Calculated properties

Na5IrO6 in C2/m
functional: r²SCAN
spin-orbit-corrected cohesive energy E_coh: 3.84 eV atom⁻¹

PtF4 in Cmce
functional: r²SCAN+rVV10
spin-orbit-corrected cohesive energy E_coh: 3.24 eV atom⁻¹

Li2CrHf2S6 in C2/m
functional: r²SCAN
spin-orbit-corrected cohesive energy E_coh: 4.88 eV atom⁻¹

RbTa(PO4)2 in P-3
functional: r²SCAN
spin-orbit-corrected cohesive energy E_coh: 5.82 eV atom⁻¹

C16H26Cl2N4O4Pt in P-1
functional: r²SCAN+rVV10
spin-orbit-corrected cohesive energy E_coh: 4.39 eV atom⁻¹